Computed values

According to HSE06 + SOC, lanthanum tungsten nitride (space group R3c) has an undoped conductivity σ divided by scattering time τ at 900 K of 0.00014 ×10¹⁸ per Ω m s.
According to r2SCAN + SOC, BiGaS$_{3}$ (space group Ama2) has an intrinsic σ/τ along the a axis at 900 K of 0.00060 ×10¹⁸ per Ω m s, an intrinsic b-axis conductivity per unit relaxation time (σ$_{b}$/τ) at T = 900 K of 0.00039 ×10¹⁸ per Ω m s and an intrinsic σ/τ along c at 900 K of 0.00017 ×10¹⁸ per Ω m s.
According to r2SCAN + SOC, CsCuSe$_{3}$Zr (space group Cmcm) (remark: The undoped crystal's own electrons and holes change the coefficient by 10 μV/K or more up to 10¹⁹ per cm³ at 600 K and up to 10¹⁹ at 900 K, and the second set's often at heavier doping and lower temperature too. Those values hang on the gap, and on giving electrons and holes the same relaxation time. r2SCAN usually makes a gap too narrow. HSE06 gives these bands a gap of 0.95 eV) has an undoped conductivity σ divided by scattering time τ at room temperature of 0.00034 ×10¹⁸ per Ω m s, an undoped conductivity σ divided by scattering time τ at 600 K of 0.10 ×10¹⁸ per Ω m s and an undoped conductivity σ divided by scattering time τ at 900 K of 0.77 ×10¹⁸ per Ω m s.
According to HSE06 + SOC, Ba$_{2}$CaGa$_{2}$P$_{4}$ (space group C2/m) has an intrinsic conductivity per unit relaxation time (σ/τ) along the best-conducting principal axis at T = 600 K of 0.0060 ×10¹⁸ per Ω m s, an intrinsic conductivity per unit relaxation time (σ/τ) along the best-conducting principal axis at T = 900 K of 0.18 ×10¹⁸ per Ω m s, a second-largest eigenvalue of the σ/τ tensor at zero doping and 600 K of 0.0020 ×10¹⁸ per Ω m s, a second-largest eigenvalue of the σ/τ tensor at zero doping and 900 K of 0.052 ×10¹⁸ per Ω m s, an electrical conductivity divided by relaxation time (undoped, third-best conducting axis, 600 K) of 0.00055 ×10¹⁸ per Ω m s and an electrical conductivity divided by relaxation time (undoped, third-best conducting axis, 900 K) of 0.014 ×10¹⁸ per Ω m s.
According to r2SCAN + SOC, AgLi$_{2}$Sn$_{2}$ (space group I4$_{1}$/amd) (remark: The undoped crystal's own electrons and holes change the coefficient by 10 μV/K or more up to 10²¹ per cm³ at 300 K, up to 10²¹ at 600 K and up to 10²¹ at 900 K, and the second set's often at heavier doping and lower temperature too. Those values hang on the overlap, and on giving electrons and holes the same relaxation time. r2SCAN can close a real gap) has an intrinsic σ/τ along the a axis at room temperature of 430 ×10¹⁸ per Ω m s, an intrinsic σ/τ along the a axis at 600 K of 430 ×10¹⁸ per Ω m s, an intrinsic σ/τ along the a axis at 900 K of 430 ×10¹⁸ per Ω m s, an intrinsic σ/τ along c at room temperature of 280 ×10¹⁸ per Ω m s, an intrinsic σ/τ along c at 600 K of 270 ×10¹⁸ per Ω m s and an intrinsic σ/τ along c at 900 K of 270 ×10¹⁸ per Ω m s.
At the HSE06 + SOC level, Li4Pt3Si (space group R32) shows an intrinsic σ/τ along the a axis at room temperature of 200 ×10¹⁸ per Ω m s, an intrinsic σ/τ along the a axis at 600 K of 210 ×10¹⁸ per Ω m s, an intrinsic σ/τ along the a axis at 900 K of 210 ×10¹⁸ per Ω m s, an intrinsic σ/τ along c at room temperature of 180 ×10¹⁸ per Ω m s, an intrinsic σ/τ along c at 600 K of 170 ×10¹⁸ per Ω m s and an intrinsic σ/τ along c at 900 K of 170 ×10¹⁸ per Ω m s.
At the r2SCAN + SOC level, MgZrN2 (space group Pnma) shows an undoped conductivity σ divided by scattering time τ at 900 K of 0.00011 ×10¹⁸ per Ω m s.
At the r2SCAN + SOC level, AgOTeY (space group P4/nmm) shows an intrinsic σ/τ along the a axis at 900 K of 0.00060 ×10¹⁸ per Ω m s and an intrinsic σ/τ along c at 900 K of 0.00038 ×10¹⁸ per Ω m s.